We ran r2SCAN meta-GGA on B on C's site next to B on Si's site in 4H-SiC (P63mc) and found that its E(d = 3.61 Å) − E(nearest pair) for q = -2 (lowest found) is -0.10 eV.